Calculated properties

Compound & Symmetry & System & Method & Result \\
\hline
K2Ge2Se5 & P21/c & - & DFT (r2SCAN) & calculated smallest direct gap 2.349 eV \\
Zn2SnSiAs4 & I-4 & - & hybrid DFT (HSE06) & calculated smallest direct gap 1.385 eV \\
InAl2N3 & P3m1 & +2% uniaxial strain along [0001], other dimensions held & DD-PBE0 & calculated smallest direct gap 2.196 eV \\
Ga$_2$Ca$_2$O$_5$ & #46 & uniaxially strained by -1.2% along [010] & hybrid DFT (HSE06) & calculated smallest direct gap 4.039 eV; median energy of the optical transitions 10.95 eV \\
MoW$_2$Se$_6$ & #187 & (0001) biaxial strain, ε = -0.75% & GW (G0W0@HSE06) & calculated smallest direct gap 2.164 eV \\
MgZnSe2 & P-4m2 & at 3 GPa & SCAN+rVV10 & calculated smallest direct gap 2.583 eV \\
IrN2 & P21/c & -0.5% uniaxial strain along [010] & HSE12s & calculated smallest direct gap 1.734 eV \\
BeB$_2$C$_2$ & #58 & - & DFT (r2SCAN) & calculated smallest direct gap 2.117 eV \\